Calculated properties

When ZnIn2Te2S2 in P1 is calculated with HSE06 with spin–orbit coupling, the undoped conductivity over relaxation time (900 K) is 0.00011 ×10¹⁸ per Ω m s. When YAg3Te3 in R-3, No. 148 is calculated with HSE06 with spin–orbit coupling, the undoped conductivity over relaxation time (900 K) is 0.00055 ×10¹⁸ per Ω m s. When SrMg2As2 in P-3m1 is calculated with r2SCAN with spin–orbit coupling, the undoped conductivity over relaxation time (a, 900 K) is 0.00060 ×10¹⁸ per Ω m s and the undoped conductivity over relaxation time (c, 900 K) is 0.00025 ×10¹⁸ per Ω m s. We ran r2SCAN with spin–orbit coupling on B2 ZrRu in Pm-3m (remark: The undoped crystal's own electrons and holes change the coefficient by 10 μV/K or more up to 10²¹ per cm³ at 300 K, up to 10²¹ at 600 K and up to 10²¹ at 900 K, and the second set's often at heavier doping and lower temperature too. Those values hang on the overlap, and on giving electrons and holes the same relaxation time. HSE06 gives these bands no gap) and found that its undoped conductivity over relaxation time (300 K) is 460 ×10¹⁸ per Ω m s, its undoped conductivity over relaxation time (600 K) is 470 ×10¹⁸ per Ω m s and its undoped conductivity over relaxation time (900 K) is 470 ×10¹⁸ per Ω m s. When CdZnTe2 in P-4m2, No. 115 is calculated with r2SCAN with spin–orbit coupling, the undoped conductivity over relaxation time (a, 600 K) is 3.7e-05 ×10¹⁸ per Ω m s, the undoped conductivity over relaxation time (a, 900 K) is 0.0030 ×10¹⁸ per Ω m s, the undoped conductivity over relaxation time (c, 600 K) is 3.4e-05 ×10¹⁸ per Ω m s and the undoped conductivity over relaxation time (c, 900 K) is 0.0028 ×10¹⁸ per Ω m s. When germanium-III is calculated with r2SCAN with spin–orbit coupling (remark: The undoped crystal's own electrons and holes change the coefficient by 10 μV/K or more up to 10¹⁸ per cm³ at 600 K and up to 10¹⁹ at 900 K, and the second set's often at heavier doping and lower temperature too. Those values hang on the gap, and on giving electrons and holes the same relaxation time. r2SCAN usually makes a gap too narrow. HSE06 gives these bands a gap of 0.93 eV), the undoped conductivity over relaxation time (600 K) is 0.014 ×10¹⁸ per Ω m s and the undoped conductivity over relaxation time (900 K) is 0.25 ×10¹⁸ per Ω m s. When Ag2SiSe3 in Cmc21, No. 36 is calculated with HSE06 with spin–orbit coupling, the undoped conductivity over relaxation time (a, 900 K) is 0.00049 ×10¹⁸ per Ω m s, the undoped conductivity over relaxation time (b, 900 K) is 0.00042 ×10¹⁸ per Ω m s and the undoped conductivity over relaxation time (c, 900 K) is 0.00070 ×10¹⁸ per Ω m s. When Bi2AsS2 in C2/m, No. 12 is calculated with r2SCAN with spin–orbit coupling (remark: The undoped crystal's own electrons and holes change the coefficient by 10 μV/K or more up to 10¹⁹ per cm³ at 300 K, up to 10¹⁹ at 600 K and up to 10²⁰ at 900 K, and the second set's often at heavier doping and lower temperature too. Those values, of which some even have their sign reversed, hang on the gap, and on giving electrons and holes the same relaxation time. r2SCAN usually makes a gap too narrow. HSE06 gives these bands a gap of 0.12 eV), the undoped conductivity over relaxation time (300 K) is 0.54 ×10¹⁸ per Ω m s, the undoped conductivity over relaxation time (600 K) is 2.2 ×10¹⁸ per Ω m s and the undoped conductivity over relaxation time (900 K) is 4.4 ×10¹⁸ per Ω m s. We ran r2SCAN with spin–orbit coupling on IrAsP in P21/c (remark: The undoped crystal's own electrons and holes change the coefficient by 10 μV/K or more up to 10¹⁸ per cm³ at 900 K, and the second set's often at heavier doping and lower temperature too. Those values hang on the gap, and on giving electrons and holes the same relaxation time. r2SCAN usually makes a gap too narrow. HSE06 gives these bands a gap of 1.30 eV) and found that its undoped conductivity over relaxation time (600 K) is 0.00084 ×10¹⁸ per Ω m s and its undoped conductivity over relaxation time (900 K) is 0.031 ×10¹⁸ per Ω m s. We ran r2SCAN with spin–orbit coupling on Nb3Ru5B2 in P4/mbm, No. 127 (remark: The undoped crystal's own electrons and holes change the coefficient by 10 μV/K or more up to 10²¹ per cm³ at 300 K, up to 10²¹ at 600 K and up to 10²¹ at 900 K, and the second set's often at heavier doping and lower temperature too. Those values hang on the overlap, and on giving electrons and holes the same relaxation time. r2SCAN can close a real gap) and found that its undoped conductivity over relaxation time (300 K) is 150 ×10¹⁸ per Ω m s, its undoped conductivity over relaxation time (600 K) is 150 ×10¹⁸ per Ω m s and its undoped conductivity over relaxation time (900 K) is 150 ×10¹⁸ per Ω m s. When CuInHfS4 in Imma, No. 74 is calculated with r2SCAN with spin–orbit coupling (remark: The undoped crystal's own electrons and holes change the coefficient by 10 μV/K or more up to 10¹⁸ per cm³ at 600 K and up to 10¹⁹ at 900 K, and the second set's often at heavier doping and lower temperature too. Those values, of which some even have their sign reversed, hang on the gap, and on giving electrons and holes the same relaxation time. r2SCAN usually makes a gap too narrow. HSE06 gives these bands a gap of 1.29 eV), the undoped conductivity over relaxation time (300 K) is 4e-05 ×10¹⁸ per Ω m s, the undoped conductivity over relaxation time (600 K) is 0.027 ×10¹⁸ per Ω m s and the undoped conductivity over relaxation time (900 K) is 0.31 ×10¹⁸ per Ω m s. When AgCuO2 in C2/m, No. 12 is calculated with r2SCAN with spin–orbit coupling (remark: The undoped crystal's own electrons and holes change the coefficient by 10 μV/K or more up to 10²⁰ per cm³ at 300 K, up to 10²¹ at 600 K and up to 10²¹ at 900 K, and the second set's often at heavier doping and lower temperature too. Those values, of which some even have their sign reversed, hang on the overlap, and on giving electrons and holes the same relaxation time. r2SCAN can close a real gap. HSE06 gives these bands a gap of 0.83 eV), the undoped conductivity over relaxation time (third, 300 K) is 3.9 ×10¹⁸ per Ω m s, the undoped conductivity over relaxation time (third, 600 K) is 7.6 ×10¹⁸ per Ω m s and the undoped conductivity over relaxation time (third, 900 K) is 11 ×10¹⁸ per Ω m s.